hexagonal YHfCu4Al2 [#187] | r2SCAN meta-GGA | unit cell volume: 128.4 Å³ | number of formula units Z: 1
triclinic Fe2IrTcO8 [#2] | r2SCAN meta-GGA | unit cell volume: 125.0 Å³ | number of atoms in the cell: 12
Hf4RhIn [P4/mmm] | GGA-PBEsol | unit cell volume: 119.4 Å³ | number of formula units Z: 1
BaNiZn [Pnma] | r2SCAN meta-GGA | unit cell volume (12 atoms): 319.9 Å³ | volume per atom: 26.66 Å³
monoclinic ordered Si0.5Sn0.5 [#8] | GFN1-xTB (tight binding) | unit cell volume (12 atoms): 321.2 Å³
rhombohedral TiP2S6 [#146] | DFT-LDA | unit cell volume (hexagonal axes): 557.4 Å³ | number of formula units Z: 3
Zr2AuZn [Pmmm] | AM05 | unit cell volume (Z = 1): 73.42 Å³ | volume per atom: 18.36 Å³
Ba2AgP [R-3m] | PET-OMat-S+D3(BJ) (machine-learned potential) | unit cell volume (hexagonal axes, Z = 3): 453.0 Å³
orthorhombic SrAcAlO4 [#63] | r2SCAN meta-GGA | unit cell volume (28 atoms): 372.1 Å³
orthorhombic Mn11Sb8 [#31] | r2SCAN meta-GGA | unit cell volume: 1528 Å³ | number of formula units Z: 4
Tl2Ir2O7 pyrochlore | r2SCAN meta-GGA | unit cell volume (Z = 8): 1069 Å³
trigonal BaSr2CaTa2O9 [#164] | GGA-PBEsol | unit cell volume (Z = 1): 210.8 Å³ | volume per atom: 14.06 Å³
hexagonal TiHfS4 [#187] | rVV10 | unit cell volume: 127.0 Å³ | number of formula units Z: 1 | volume per atom: 21.16 Å³
stannite Cu2HgSiTe4 | HSEsol | unit cell volume: 435.0 Å³ | number of atoms in the cell: 16 | volume per atom: 27.19 Å³
orthorhombic Zr2VAlN2 [#44] | GGA-PBEsol | unit cell volume (12 atoms): 163.7 Å³
hexagonal La2LuScO6 [#187] | SOGGA | unit cell volume (10 atoms): 188.7 Å³ | volume per atom: 18.87 Å³
orthorhombic SrZr2O5 [#33] | r2SCAN meta-GGA | unit cell volume (Z = 4): 398.1 Å³
trigonal YbMn2Sb2 [#164] | GGA-PBEsol | unit cell volume (Z = 1): 118.7 Å³
orthorhombic ScCoNi3As4 [#25] | r²SCAN+rVV10 | unit cell volume: 1076 Å³ | number of atoms in the cell: 72
tetragonal TiNb2Cu [#99] | MS-B86bl | unit cell volume (4 atoms): 64.53 Å³ | volume per atom: 16.13 Å³
tetragonal MnRu2Co [#139] | SevenNet-l3i5 (machine-learned potential) (remark: not the ground state) | unit cell volume: 100.3 Å³ | number of formula units Z: 2
orthorhombic CsYZnSe3 [#63] | r²SCAN+rVV10 | unit cell volume (Z = 4): 710.9 Å³
Hf2CoPdGe2 [P3m1] | r2SCAN meta-GGA | unit cell volume (6 atoms): 98.19 Å³ | volume per atom: 16.36 Å³
rhombohedral Ag2Zn3 [#166] | vdW-DF-C09 | unit cell volume (hexagonal axes): 221.8 Å³ | number of formula units Z: 3
cubic Xe [#225] | rVV10 | unit cell volume (4 atoms): 217.6 Å³ | volume per atom: 54.39 Å³
rhombohedral TiTaC2 [#166] | r2SCAN meta-GGA | unit cell volume (hexagonal axes): 127.7 Å³ | number of atoms in the cell: 12
trigonal FePtNi2 [#164] | PET-OMat-S (machine-learned potential) | unit cell volume: 50.15 Å³ | number of formula units Z: 1
orthorhombic CdZn3O4 [#38] | DFT-LDA | unit cell volume: 206.6 Å³ | number of formula units Z: 2
monoclinic Ba3SrCu2As2O2 [#6] | r²SCAN+rVV10 | unit cell volume: 233.9 Å³ | number of formula units Z: 1
Cu2Al2SeS3 [C2] | HISS | unit cell volume: 308.4 Å³ | number of formula units Z: 2
monoclinic TlSb [#12] | r²SCAN+rVV10 | unit cell volume (8 atoms): 252.0 Å³
orthorhombic ordered AlGaMg0.5Zn0.5O4 [#44] | r²SCAN+rVV10 | unit cell volume: 275.0 Å³ | number of atoms in the cell: 28 | volume per atom: 9.820 Å³